DFT results

With r²SCAN, we obtain for C1 Cr1 V1 (No. 14) a unit cell volume (12 atoms) of 125.4 Å³.

Calculations on marcasite-type osmium diphosphide (No. 58) with PBEsol yield a unit cell volume (Z = 2) of 87.58 Å³.

With PBEsol+D3(BJ), we obtain for argutite (germanium oxide) a unit cell volume (Z = 2) of 57.33 Å³ and a volume per atom of 9.556 Å³.

With PBE, we obtain for α-elemental chromium (remark: doubtful) a unit cell volume of 23.14 Å³, a number of atoms in the cell of 2 and a volume per atom of 11.57 Å³.

Calculations on Ni1 Pd3 Pt4 Si8 (No. 6) with PET-OMat-S (machine-learned potential) yield a unit cell volume (16 atoms) of 237.7 Å³.

With r²SCAN, we obtain for Pd3 Ta1 Ti2 (No. 65) a unit cell volume (Z = 2) of 187.2 Å³ and a volume per atom of 15.60 Å³.

With PET-OMAD-S (machine-learned potential), we obtain for Al1 In1 Sb2 (No. 160) a unit cell volume (hexagonal axes) of 381.0 Å³, a number of atoms in the cell of 12 and a volume per atom of 31.75 Å³.

Calculations on hafnium(IV) silicate (No. 216) with LDA yield a unit cell volume (24 atoms) of 546.7 Å³.

With r²SCAN, we obtain for La2Pd4InSn3 (P-4m2) a unit cell volume (Z = 1) of 227.3 Å³ and a volume per atom of 22.73 Å³.

Calculations on Bi1 Cu1 O2 (No. 12) with r²SCAN yield a unit cell volume (8 atoms) of 138.1 Å³.

Calculations on hcp elemental magnesium with rVV10 yield a unit cell volume of 44.88 Å³, a number of atoms in the cell of 2 and a volume per atom of 22.44 Å³.

Calculations on Ga2 Hf3 (No. 127) with PBEsol yield a unit cell volume (10 atoms) of 186.8 Å³.

With r²SCAN, we obtain for Al2 Ir1 Pt1 (No. 119) a unit cell volume of 113.5 Å³, a number of formula units Z of 2 and a volume per atom of 14.18 Å³.

Calculations on Co1 La1 Pb2 Si1 (No. 42) with r²SCAN yield a unit cell volume of 459.7 Å³ and a number of formula units Z of 4.

With MACE-MPA-0 (machine-learned potential), we obtain for Cs1 I5 S1 Ta1 Tl1 (No. 44) (remark: doubtful: it relaxed to a cell whose proportions differ from the given one's by over 8%) a unit cell volume (Z = 2) of 870.9 Å³ and a volume per atom of 48.38 Å³.

Calculations on Se6 Si1 W2 (No. 39) with r²SCAN yield a unit cell volume of 996.1 Å³ and a number of formula units Z of 4.